Simulation summary

In2Ir2B [#71] by r2SCAN meta-GGA -> CIE 1976 lightness 71, CIE a* 5, CIE b* 12, CIELAB chroma 13
Ni2Sr3Ge4 [#12] by r2SCAN meta-GGA -> CIE 1976 lightness 71, CIE a* 5, CIE b* 6, CIELAB chroma 7
Cu2LaCaSi2 [#164] by r2SCAN meta-GGA -> CIE 1976 lightness 76, CIE a* -6, CIE b* 18, CIELAB chroma 19
ZnAuBa2Ge2 [#187] by r2SCAN meta-GGA -> CIE 1976 lightness 75, CIE a* -6, CIE b* 23, CIELAB chroma 23
ZrBeGe [P63/mmc] by r2SCAN meta-GGA -> CIE 1976 lightness 76, CIE a* 0.00, CIE b* 4, CIELAB chroma 4
Ba2Bi3 [P4/mbm] by r2SCAN+rVV10 -> CIE 1976 lightness 72, CIE a* 6, CIE b* 1, CIELAB chroma 6
BaCaAu2P2 [P-3m1] by r2SCAN meta-GGA -> CIE 1976 lightness 70, CIE a* -2, CIE b* 0.00, CIELAB chroma 2
HgPt [#123] by r2SCAN meta-GGA -> CIE 1976 lightness 77, CIE a* 3, CIE b* 3, CIELAB chroma 5